formula	space group	method	net moment [μB/formula unit]
PbO	Pmmn	optB86b-vdW	0.00
Pt2Ni3	Pm	HSE06	3.85
NbFe2Pt	P4/mmm	LDA	2.62
AuGa	Pnma	r2SCAN	0.00
BiTi6S8	P-6	r2SCAN	0.00
La2MnO2Se2	Ibam	r2SCAN	0.00
LaNiPd	P-6m2	r2SCAN	0.00
Ir3Pt2B3	P3m1	r2SCAN	0.00
LiSrLaTeO6	Pc	r2SCAN	0.00
IrB2	Pmmn	r2SCAN+rVV10	0.00
YNiCoO4	P21/m	r2SCAN+U	0.50
Zn2SiO4 phase IV	-	r2SCAN	0.00